PbAl₄Sb₄S [R3m, rhombohedral]
functional: WC
unit-cell volume (hexagonal axes): 917.1 Å³
number of formula units Z: 3

La₂OsIrSi₄ [Amm2, orthorhombic]
functional: DFT-r2SCAN
unit cell volume (Z = 2): 305.7 Å³

SrCa₂F₆ [P-31m, trigonal]
functional: HISS
cell volume: 152.7 Å³
number of atoms in the cell: 9

In₄GeSb₂Se [I-42m, tetragonal]
functional: PET-MAD-S 1.6 (machine-learned potential)
volume of the unit cell: 514.6 Å³
number of atoms in the cell: 16
volume per atom: 32.17 Å³

RbKHgTe [F-43m]
functional: r2SCAN+D3(BJ)
unit-cell volume: 586.7 Å³
number of formula units Z: 4

Al₂In₂PAsSb₂ [Cm, monoclinic]
functional: DFT-r2SCAN
conventional cell volume: 448.2 Å³
number of formula units Z: 2

In2Ga2NSb3 [R-3m]
functional: DFT-PBEsol
volume of the conventional unit cell (hexagonal axes, Z = 3): 510.6 Å³

TiAl₃O₆ [R3, rhombohedral]
functional: DFT-PBEsol
volume of the conventional unit cell (hexagonal axes, 30 atoms): 274.3 Å³

W₂CoAl₅ [P4/mmm, tetragonal]
functional: DFT-PBEsol
conventional cell volume: 114.1 Å³
number of formula units Z: 1

CdZn₃SSe₃ [Cm, monoclinic]
functional: DFT (LDA)
unit-cell volume: 363.1 Å³
number of formula units Z: 2
volume per atom: 22.69 Å³

Fe₃CoPd₂ [P4/mmm, tetragonal]
functional: MACE-MPA-0 (machine-learned potential)
unit cell volume (6 atoms): 79.62 Å³
volume per atom: 13.27 Å³

FeCo₇ [Cmm2, orthorhombic]
functional: MACE-MPA-0 (machine-learned potential)
unit cell volume (Z = 2): 176.5 Å³

strontium pernitride (SrN₂) [Pa-3, cubic]
functional: DFT-r2SCAN
volume of the conventional unit cell (Z = 4): 205.7 Å³

Ba₄ZnAu [P4/mmm, tetragonal]
functional: DFT-HSE06
unit cell volume: 270.4 Å³
number of formula units Z: 1
volume per atom: 45.07 Å³

Ba₄LuMn₃O₁₂ [R-3m, rhombohedral]
functional: r2SCAN+U
cell volume V (hexagonal axes, Z = 3): 819.6 Å³

Sr2Cu2SiGe3 [Pm]
functional: DFT-r2SCAN
unit cell volume: 162.6 Å³
number of formula units Z: 1

CaLa₁₂Ni₆ [Im-3, cubic]
functional: DFT-r2SCAN
cell volume V (38 atoms): 1126 Å³
volume per atom: 29.64 Å³

tetragonal zirconium oxide sulfide
functional: DFT-r2SCAN
unit cell volume: 82.68 Å³
number of formula units Z: 2
volume per atom: 13.78 Å³

PtOS [P3m1, trigonal]
functional: rVV10
cell volume V: 44.44 Å³
number of atoms in the cell: 3
volume per atom: 14.81 Å³

IrPt₂CuAl₂ [P-4m2, tetragonal]
functional: revPBE
unit cell volume (Z = 1): 104.9 Å³

In2GaN3 [Imm2]
functional: DFT-PBEsol
volume of the conventional unit cell (12 atoms): 168.1 Å³
volume per atom: 14.01 Å³

LuRu₂ [Fd-3m, cubic]
functional: SevenNet-l3i5 (machine-learned potential)
unit cell volume (Z = 8): 417.8 Å³

Sr4AsBr5 [C2/m]
functional: r2SCAN+rVV10
cell volume: 707.6 Å³
number of atoms in the cell: 20

B₆P₂AsSb₃ [P3m1, trigonal]
functional: HISS
unit cell volume: 177.9 Å³
number of atoms in the cell: 12
volume per atom: 14.83 Å³